Calculated properties

compound	symmetry	method	remark	B/G ratio	longitudinal acoustic velocity [km s⁻¹]	shear wave velocity [km s⁻¹]	average sound speed v<sub>avg</sub> [km s⁻¹]	θ<sub>Debye</sub> [K]	amorphous limit of the lattice thermal conductivity [W/m-K]
SrPt<sub>2</sub>Zn<sub>2</sub>	I4/mmm, No. 139	DFT (r2SCAN)	metallic, and in good metals electrons carry most of the heat	3.58	3.66	1.65	1.86	205	0.53
La<sub>8</sub>Mg<sub>2</sub>Al	C2/m, No. 12	DFT (r2SCAN)	metallic, and in good metals electrons carry most of the heat	2.13	3.12	1.68	1.87	173	0.35
LaCoB<sub>5</sub>O<sub>10</sub>	P2<sub>1</sub>/c, No. 14	r²SCAN+U	-	2.06	7.83	4.25	4.74	670	2.0
CuAu-ordered InAlAs2	P-4m2	r²SCAN+rVV10	-	1.93	4.91	2.72	3.03	307	0.67
Ta<sub>2</sub>PtSe<sub>6</sub>	C2/m, No. 12	r²SCAN+rVV10	metallic, and in good metals electrons carry most of the heat	2.00	2.88	1.58	1.76	186	0.42
Hf<sub>4</sub>BiSbAs<sub>2</sub>	P-6m2, No. 187	DFT (r2SCAN)	metallic, and in good metals electrons carry most of the heat	1.89	4.21	2.35	2.61	278	0.63
Sc<sub>5</sub>Pd<sub>2</sub>Bi	I4/mcm, No. 140	DFT (r2SCAN)	metallic, and in good metals electrons carry most of the heat	3.67	4.21	1.88	2.12	227	0.57
Pr<sub>2</sub>OSe<sub>2</sub>	P2<sub>1</sub>/c, No. 14	DFT (r2SCAN)	-	2.20	4.45	2.37	2.64	272	0.61
VNiRuPt	Pmmm, No. 47	DFT (r2SCAN)	metallic, and in good metals electrons carry most of the heat	1.69	5.61	3.23	3.58	452	1.2
SrZr<sub>4</sub>N<sub>6</sub>	Cmcm, No. 63	DFT (r2SCAN)	-	1.74	7.37	4.21	4.68	586	1.6
Ca<sub>2</sub>ScZrSb<sub>4</sub>	P2/m, No. 10	r²SCAN+rVV10	metallic, and in good metals electrons carry most of the heat	2.11	4.24	2.28	2.55	249	0.53
BaZrAs<sub>2</sub>	R-3m, No. 166	r²SCAN+rVV10	metallic, and in good metals electrons carry most of the heat	1.65	4.64	2.68	2.98	297	0.62